{"compound": "D019 Mn3Ge", "method": "DFT (r2SCAN)", "net magnetization μ₀M with unconstrained spin directions [T]": 0.00, "E_FM − E_min (minimum over collinear and non-collinear orders) [meV per magnetic atom]": 201}